## LuAlO3 (space group Ia-3, #206)
HSE06 results
calculated band gap: 6.22 eV

## Sr6As2PS (space group P2_1/c, #14)
HSE06 results
calculated band gap: 0.00 eV

## MnPd2Ga (space group I4/mmm, #139)
HSE06 results
calculated band gap: 0.00 eV

## CaZn2PBr3 (space group Pm, #6)
DD-RSH-CAM results
calculated band gap: 3.68 eV